DFT-r2SCAN predicts that La₃Pt₄As₂ (C2/m) has an ε′(633 nm) of 2.2 and a dielectric loss factor ε″ at 633 nm wavelength of 17.

DFT-r2SCAN gives HfTiSbP (P6₃mc) an ε′(633 nm) of 5.7 and a dielectric loss factor ε″ at 633 nm wavelength of 17.